| Compound | Space group | Case | experimental value | Method | Result |
|---|---|---|---|---|---|
| ZnTeO4 | P2/c | - | - | HSE06 | κph at 300 K along the most thermally conductive direction, from the BTE at the HSE06 level 5.98 W m⁻¹ K⁻¹ |
| ZnGaGeN3 | C222_1 | - | - | HSE06 | κph at 300 K along the most thermally conductive direction, from the BTE at the HSE06 level 81.29 W m⁻¹ K⁻¹ |
| Cd4TeSeS2 | I-42m | - | - | HSE06 | κph at 300 K along the most thermally conductive direction, from the BTE at the HSE06 level 6.66 W m⁻¹ K⁻¹; HSE06 gain in phonon thermal conductivity at 300 K on removing isotope scattering 1.53 % |
| Ta2O5 | Pmmn | temperature: 300 | Ta2O5 (phase not stated): thermal conductivity = 0.2 W/(m K) (thin film coating, photothermal displacement) | HSE06 | κph at 300 K along the most thermally conductive direction, from the BTE at the HSE06 level 18.73 W m⁻¹ K⁻¹; HSE06-BTE average κ_lat at 300 K with no isotope scattering 11.74 W m⁻¹ K⁻¹; relative weight of the four-phonon channel in the scattering of phonons that carry heat, from HSE06-based Boltzmann transport at 300 K 9.1 %; phonon MFP at 50% of cumulative κL at 300 K from the HSE06 Boltzmann transport equation 16.7 nm; lattice contribution to the a-axis thermal conductivity at 300 K (HSE06 + BTE) 5.66 W m⁻¹ K⁻¹; κ_lat along the b axis at 300 K from the phonon Boltzmann equation in HSE06 10.79 W m⁻¹ K⁻¹ |